We ran r2SCAN+DMFT at 600 K, paramagnetic, with an assumed rate for phonons on Ba$_3$H$_4$KO$_8$Ti$_4$ (P4/mmm, No. 123) (double counting: following, bands: r2scan, kelvin: 600) and found that its electrical resistivity ρ of the paramagnetic phase at 600 K from DMFT is 237 μΩ·cm.